Calculated properties

With r²SCAN+D3(BJ), we obtain for a sheet of TaMoS3Se in Pmc21 (1 layer) a cleaving energy of 0.46 J/m^2.